Computed values

We ran LDA on HgPb₃Te₄ [Pm-3m, #221] (remark: doubtful: the cell and its end members may not have kept one structure) and found that its ΔH_mix relative to PbTe (Fm-3m) and HgTe (Fm-3m) is 50.23 meV/atom.